DFT results

r2SCAN with HSE06 band edges gives the Nᵢ defect in N₂O₃Ti₃ (Cmcm) (chemical potentials set by the host's decomposition products) (remark: further charges may be stable) a formation energy E_f of the defect with charge +1 for a Fermi level at the top of the valence band of 1.42 eV and a formation energy E_f of the defect with charge 0 for a Fermi level at the top of the valence band of 2.77 eV.
r2SCAN with HSE06 band edges gives the N_Te defect in Y₂O₂Te (yttrium oxytelluride) (I4/mmm) (Δμ at the growth limit of lowest defect ΔHf) a formation energy E_f of the defect with charge +1 for a Fermi level at the top of the valence band of 1.32 eV, a formation energy E_f of the defect with charge 0 for a Fermi level at the top of the valence band of 2.66 eV and a formation energy E_f of the defect with charge -1 for a Fermi level at the top of the valence band of 4.25 eV.
r2SCAN with HSE06 band edges predicts that the V_Na defect in K₄Na₂O₁₅Si₆ (C2/c) (Δμ at the growth limit of lowest defect ΔHf) has a formation energy E_f of the defect with charge 0 for a Fermi level at the top of the valence band of 2.74 eV and a formation energy E_f of the defect with charge -1 for a Fermi level at the top of the valence band of 3.98 eV.
r2SCAN+rVV10 with HSE06 band edges predicts that the Ni_W defect in ordered W₀.₅Mo₀.₅Se₂ (P-6m2) (Δμ at the growth limit of lowest defect ΔHf) has a formation energy E_f of the defect with charge -1 for a Fermi level at the top of the valence band of 3.10 eV.
r2SCAN with HSE06 band edges predicts that the Scᵢ defect in monoclinic scandium(III) oxide (Δμ at the growth limit of lowest defect ΔHf) has a formation energy E_f of the defect with charge +3 for a Fermi level at the top of the valence band of -8.97 eV, a formation energy E_f of the defect with charge +2 for a Fermi level at the top of the valence band of -5.17 eV and a formation energy E_f of the defect with charge 0 for a Fermi level at the top of the valence band of 4.20 eV.
r2SCAN with HSE06 band edges gives the N_S defect in Cd₄OS₃ (Pmn2₁) (4b position, fractional coordinates 0.25, 0.33, 0.11, optimal growth conditions for forming the defect) a formation energy E_f of the defect with charge 0 for a Fermi level at the top of the valence band of 3.34 eV and a formation energy E_f of the defect with charge -1 for a Fermi level at the top of the valence band of 4.28 eV.
r2SCAN+rVV10 with HSE06 band edges predicts that the Pbᵢ defect in α-lead monoxide (Δμ at the growth limit of lowest defect ΔHf) (remark: further charges may be stable) has a formation energy E_f of the defect with charge +2 for a Fermi level at the top of the valence band of 1.39 eV, a formation energy E_f of the defect with charge +1 for a Fermi level at the top of the valence band of 2.74 eV, a formation energy E_f of the defect with charge 0 for a Fermi level at the top of the valence band of 4.08 eV, a formation energy E_f of the defect with charge -1 for a Fermi level at the top of the valence band of 5.81 eV and a formation energy E_f of the defect with charge -2 for a Fermi level at the top of the valence band of 7.68 eV.
r2SCAN with HSE06 band edges predicts that the Zr_La defect in BaIn₂La₂O₇ (P4₂/mnm) (Δμ at the growth limit of lowest defect ΔHf) has a formation energy E_f of the defect with charge +1 for a Fermi level at the top of the valence band of -0.92 eV and a formation energy E_f of the defect with charge -1 for a Fermi level at the top of the valence band of 6.40 eV.
r2SCAN+rVV10 with HSE06 band edges predicts that the Se_Br defect in Ba₃BrInSe₄ (I4/mcm) (Δμ at the growth limit of lowest defect ΔHf) has a formation energy E_f of the defect with charge +3 for a Fermi level at the top of the valence band of -0.29 eV, a formation energy E_f of the defect with charge +2 for a Fermi level at the top of the valence band of 0.05 eV, a formation energy E_f of the defect with charge +1 for a Fermi level at the top of the valence band of 0.18 eV, a formation energy E_f of the defect with charge 0 for a Fermi level at the top of the valence band of 0.63 eV and a formation energy E_f of the defect with charge -1 for a Fermi level at the top of the valence band of 1.37 eV.
r2SCAN with HSE06 band edges predicts that the V_Mg defect in CdMg₂S₃ (Fdd2) (Wyckoff 8a (0, 0, 0), at the chemical potential limit that most favors the defect) (remark: further charges may be stable) has a formation energy E_f of the defect with charge +4 for a Fermi level at the top of the valence band of 0.18 eV, a formation energy E_f of the defect with charge +3 for a Fermi level at the top of the valence band of 0.41 eV, a formation energy E_f of the defect with charge +2 for a Fermi level at the top of the valence band of 0.59 eV, a formation energy E_f of the defect with charge +1 for a Fermi level at the top of the valence band of 2.01 eV, a formation energy E_f of the defect with charge 0 for a Fermi level at the top of the valence band of 2.86 eV and a formation energy E_f of the defect with charge -1 for a Fermi level at the top of the valence band of 3.98 eV.
r2SCAN+rVV10 with HSE06 band edges gives the Ca_In defect in As₄Ca₃In₂ (Pnnm) (Δμ at the growth limit of lowest defect ΔHf) a formation energy E_f of the defect with charge 0 for a Fermi level at the top of the valence band of 0.98 eV and a formation energy E_f of the defect with charge -1 for a Fermi level at the top of the valence band of 0.99 eV.
r2SCAN with HSE06 band edges predicts that the Mo_La defect in La₂MoO₆ (I4₁/acd) (Δμ at the growth limit of lowest defect ΔHf) has a formation energy E_f of the defect with charge +3 for a Fermi level at the top of the valence band of -5.83 eV, a formation energy E_f of the defect with charge +2 for a Fermi level at the top of the valence band of -3.38 eV, a formation energy E_f of the defect with charge +1 for a Fermi level at the top of the valence band of -0.88 eV and a formation energy E_f of the defect with charge 0 for a Fermi level at the top of the valence band of 2.48 eV.
r2SCAN with HSE06 band edges gives Tl on S's site in Tl3BS3 (P21/m) (site 2e at 0.33 0.25 0.57, in the growth that favours it most) (remark: further charges may be stable) a formation energy E_f of the defect with charge +3 for a Fermi level at the top of the valence band of -0.96 eV, a formation energy E_f of the defect with charge +2 for a Fermi level at the top of the valence band of 0.21 eV, a formation energy E_f of the defect with charge +1 for a Fermi level at the top of the valence band of 1.09 eV, a formation energy E_f of the defect with charge 0 for a Fermi level at the top of the valence band of 2.73 eV, a formation energy E_f of the defect with charge -1 for a Fermi level at the top of the valence band of 4.15 eV and a formation energy E_f of the defect with charge -2 for a Fermi level at the top of the valence band of 6.16 eV.
r2SCAN+rVV10 with HSE06 band edges gives interstitial S in RbYS2 (R-3m) (in the growth that favours it most) a formation energy E_f of the defect with charge +2 for a Fermi level at the top of the valence band of 0.63 eV, a formation energy E_f of the defect with charge +1 for a Fermi level at the top of the valence band of 1.07 eV, a formation energy E_f of the defect with charge 0 for a Fermi level at the top of the valence band of 1.55 eV and a formation energy E_f of the defect with charge -2 for a Fermi level at the top of the valence band of 7.72 eV.
r2SCAN+rVV10 with HSE06 band edges predicts that the C_Sb defect in AuNa₂Sb (Cmcm) (Δμ at the growth limit of lowest defect ΔHf) (remark: further charges may be stable) has a formation energy E_f of the defect with charge +3 for a Fermi level at the top of the valence band of 4.32 eV, a formation energy E_f of the defect with charge +2 for a Fermi level at the top of the valence band of 3.57 eV, a formation energy E_f of the defect with charge +1 for a Fermi level at the top of the valence band of 3.48 eV, a formation energy E_f of the defect with charge 0 for a Fermi level at the top of the valence band of 3.69 eV and a formation energy E_f of the defect with charge -1 for a Fermi level at the top of the valence band of 4.39 eV.
r2SCAN with HSE06 band edges gives Ce on La's site in La6MoO12 (R-3) (in the growth that favours it most) (remark: further charges may be stable) a formation energy E_f of the defect with charge +1 for a Fermi level at the top of the valence band of -2.56 eV.
r2SCAN with HSE06 band edges gives the Hᵢ defect in beta-indium sulphide (Δμ at the growth limit of lowest defect ΔHf) a formation energy E_f of the defect with charge +1 for a Fermi level at the top of the valence band of -0.64 eV, a formation energy E_f of the defect with charge 0 for a Fermi level at the top of the valence band of 1.21 eV and a formation energy E_f of the defect with charge -1 for a Fermi level at the top of the valence band of 3.73 eV.
r2SCAN with HSE06 band edges predicts that In on Zn's site in ZnInPS (R3m) (in the growth that favours it most) has a formation energy E_f of the defect with charge +1 for a Fermi level at the top of the valence band of -0.98 eV and a formation energy E_f of the defect with charge -1 for a Fermi level at the top of the valence band of 2.15 eV.
r2SCAN with HSE06 band edges predicts that F on Se's site in Cu3Ga3SiSe8 (P-4) (site 4h at 0.25 0.25 0.39, in the growth that favours it most) has a formation energy E_f of the defect with charge +1 for a Fermi level at the top of the valence band of 0.57 eV, a formation energy E_f of the defect with charge 0 for a Fermi level at the top of the valence band of 1.82 eV and a formation energy E_f of the defect with charge -1 for a Fermi level at the top of the valence band of 3.51 eV.
r2SCAN with HSE06 band edges predicts that the As_P defect in chalcopyrite GaAs₀.₅P₀.₅ (I-42d) (Δμ at the growth limit of lowest defect ΔHf) has a formation energy E_f of the defect with charge 0 for a Fermi level at the top of the valence band of 0.06 eV.
r2SCAN with HSE06 band edges predicts that the Hᵢ defect in La₅NO₂S₄ (C2/m) (Δμ at the growth limit of lowest defect ΔHf) has a formation energy E_f of the defect with charge +1 for a Fermi level at the top of the valence band of -1.17 eV and a formation energy E_f of the defect with charge -1 for a Fermi level at the top of the valence band of 2.24 eV.
r2SCAN+rVV10 with HSE06 band edges gives the V_Sb defect in stibnite (antimony(III) sulfide) (4c site (0.03, 0.25, 0.17), most favorable growth conditions for this defect) a formation energy E_f of the defect with charge +3 for a Fermi level at the top of the valence band of -0.21 eV, a formation energy E_f of the defect with charge +2 for a Fermi level at the top of the valence band of -0.06 eV, a formation energy E_f of the defect with charge +1 for a Fermi level at the top of the valence band of 0.20 eV, a formation energy E_f of the defect with charge 0 for a Fermi level at the top of the valence band of 1.50 eV, a formation energy E_f of the defect with charge -1 for a Fermi level at the top of the valence band of 1.96 eV and a formation energy E_f of the defect with charge -3 for a Fermi level at the top of the valence band of 3.12 eV.
r2SCAN with HSE06 band edges predicts that the Ca_Sn defect in Ca₆O₈Sn (Fm-3m) (Δμ at the growth limit of lowest defect ΔHf) (remark: further charges may be stable) has a formation energy E_f of the defect with charge -1 for a Fermi level at the top of the valence band of 4.75 eV and a formation energy E_f of the defect with charge -2 for a Fermi level at the top of the valence band of 6.76 eV.
r2SCAN+rVV10 with HSE06 band edges predicts that the Teᵢ defect in BeTe₂Zn (Pmn2₁) (Δμ at the growth limit of lowest defect ΔHf) (remark: further charges may be stable) has a formation energy E_f of the defect with charge +2 for a Fermi level at the top of the valence band of 3.19 eV, a formation energy E_f of the defect with charge +1 for a Fermi level at the top of the valence band of 3.16 eV, a formation energy E_f of the defect with charge 0 for a Fermi level at the top of the valence band of 3.46 eV, a formation energy E_f of the defect with charge -1 for a Fermi level at the top of the valence band of 5.82 eV and a formation energy E_f of the defect with charge -2 for a Fermi level at the top of the valence band of 8.03 eV.
r2SCAN with HSE06 band edges predicts that the Hᵢ defect in La₂O₅Zn₂ (Pnma) (Δμ at the growth limit of lowest defect ΔHf) has a formation energy E_f of the defect with charge +1 for a Fermi level at the top of the valence band of -0.50 eV and a formation energy E_f of the defect with charge -1 for a Fermi level at the top of the valence band of 3.22 eV.
r2SCAN with HSE06 band edges gives the N_O defect in ordered Mg₀.₂₅Cd₀.₇₅O (Pmmm) (1g site at (0, 0.5, 0.5), under growth conditions most favorable to the defect) a formation energy E_f of the defect with charge -1 for a Fermi level at the top of the valence band of 4.09 eV.
r2SCAN with HSE06 band edges predicts that the Zn_Ba defect in Ba₃ZnNb₂O₉ (barium zinc niobate) (P-3m1) (Wyckoff 2d, x = 1/3, y = 2/3, z = 0.34, chemical potentials most favourable to this defect) (remark: further charges may be stable) has a formation energy E_f of the defect with charge +3 for a Fermi level at the top of the valence band of -0.28 eV, a formation energy E_f of the defect with charge +2 for a Fermi level at the top of the valence band of 0.45 eV and a formation energy E_f of the defect with charge 0 for a Fermi level at the top of the valence band of 2.04 eV.
r2SCAN with HSE06 band edges gives the V_Sb defect in GaPt₂SbZr₂ (I-42d) (Δμ at the growth limit of lowest defect ΔHf) (remark: further charges may be stable) a formation energy E_f of the defect with charge 0 for a Fermi level at the top of the valence band of 3.21 eV, a formation energy E_f of the defect with charge -1 for a Fermi level at the top of the valence band of 4.02 eV, a formation energy E_f of the defect with charge -2 for a Fermi level at the top of the valence band of 5.04 eV and a formation energy E_f of the defect with charge -3 for a Fermi level at the top of the valence band of 6.30 eV.
r2SCAN with HSE06 band edges predicts that the N_S defect in Ca₅S₆Sr (C2/m) (Wyckoff site 8j, x = 0.24, y = 0.33, z = 0.75, optimal growth conditions for forming the defect) has a formation energy E_f of the defect with charge +2 for a Fermi level at the top of the valence band of 0.18 eV, a formation energy E_f of the defect with charge +1 for a Fermi level at the top of the valence band of 1.08 eV, a formation energy E_f of the defect with charge 0 for a Fermi level at the top of the valence band of 1.65 eV and a formation energy E_f of the defect with charge -1 for a Fermi level at the top of the valence band of 3.08 eV.
r2SCAN with HSE06 band edges gives the Tm_Al defect in Al₂BeN₄Si (I-42m) (Δμ at the growth limit of lowest defect ΔHf) a formation energy E_f of the defect with charge +1 for a Fermi level at the top of the valence band of 2.05 eV, a formation energy E_f of the defect with charge 0 for a Fermi level at the top of the valence band of 2.88 eV and a formation energy E_f of the defect with charge -1 for a Fermi level at the top of the valence band of 8.41 eV.
r2SCAN with HSE06 band edges predicts that the Mg_Cu defect in BCuO₂ (I-42d) (Δμ at the growth limit of lowest defect ΔHf) has a formation energy E_f of the defect with charge +1 for a Fermi level at the top of the valence band of -0.17 eV and a formation energy E_f of the defect with charge 0 for a Fermi level at the top of the valence band of 2.66 eV.
r2SCAN with HSE06 band edges gives Sr on Ga's site in Sr3Ga2O6 (I4/mmm) (in the growth that favours it most) a formation energy E_f of the defect with charge +1 for a Fermi level at the top of the valence band of 2.03 eV, a formation energy E_f of the defect with charge 0 for a Fermi level at the top of the valence band of 2.66 eV and a formation energy E_f of the defect with charge -1 for a Fermi level at the top of the valence band of 3.60 eV.